Calculated properties

HSE06 hybrid DFT predicts that the (101) facet of Mg₄SnSb [P4/mmm, no. 123] (15.7 Å film) has a density of states within about 0.2 eV of the Fermi level of 0.380 states/eV per atom.

DFT (PBEsol) gives Mo₃Cu₂ [I4/mmm, no. 139] a density of states within about 0.2 eV of the Fermi level of 0.849 states/eV per atom, a shear modulus (Hill average) of 82.91 GPa, a Young's modulus (Hill average) of 221.7 GPa, an elastic constant C11 of 311.4 GPa, an elastic constant C12 of 193.1 GPa and an elastic constant C13 of 175.3 GPa.

r2SCAN+rVV10 gives ordered Ta₀.₇₅Nb₀.₂₅W [Pmm2, no. 25] a density of states within about 0.2 eV of the Fermi level of 0.864 states/eV per atom.

r2SCAN+rVV10 predicts that ZrRuPtZn [Pmmm] has a density of states within about 0.2 eV of the Fermi level of 0.168 states/eV per atom and a mean Fermi velocity of 5.833 10⁵ m/s.

HSE06 hybrid DFT gives Al₂TaN₃O [Immm, no. 71] a density of states within about 0.2 eV of the Fermi level of 0.087 states/eV per atom.

MS2 gives YAgO [P4/nmm, no. 129] a density of states within about 0.2 eV of the Fermi level of 0.144 states/eV per atom.

r2SCAN+SOC gives ScPdP [P-62m] a density of states within about 0.2 eV of the Fermi level of 0.146 states/eV per atom.

r2SCAN+rVV10 predicts that Zr₂CO [P4/mmm, no. 123] has a density of states within about 0.2 eV of the Fermi level of 0.353 states/eV per atom and a mean Fermi velocity of 7.652 10⁵ m/s.

r2SCAN meta-GGA gives MgScPtCu [F4̄3m, no. 216] a density of states within about 0.2 eV of the Fermi level of 0.535 states/eV per atom, a mean Fermi velocity of 6.534 10⁵ m/s, a Drude plasma energy (mean over directions) of 6.240 eV and a resistivity times mean free path, ρλ (mean over directions) of 8.902 10⁻¹⁶ Ω m².

r2SCAN meta-GGA predicts that Mn2Sn [P-62m] (spins ferromagnetic) has a density of states within about 0.2 eV of the Fermi level of 0.564 states/eV per atom, a spin polarisation near the Fermi level of -48.05 % and a largest spin moment on one atom of 3.443 μB.

r2SCAN meta-GGA gives V₃Fe₄ [I4/mmm, no. 139] (+1% biaxial strain in the (001) plane) (remark: doubtful) a density of states within about 0.2 eV of the Fermi level of 0.458 states/eV per atom, a spin polarisation near the Fermi level of -4.61 % and a largest spin moment on one atom of 2.440 μB.

r2SCAN meta-GGA gives In3BN2P2 [P-4m2] a density of states within about 0.2 eV of the Fermi level of 0.095 states/eV per atom.